{"compound": "NiTe3TlU", "space_group": "Cmcm", "method": "r2SCAN+rVV10", "N(E_F) with SOC [per eV per atom]": 0.40}
{"compound": "Rh3Ga3Ge4", "space_group": "Im-3m", "system": "(111) surface", "method": "DFT-r2SCAN", "work function Φ [eV]": 4.48}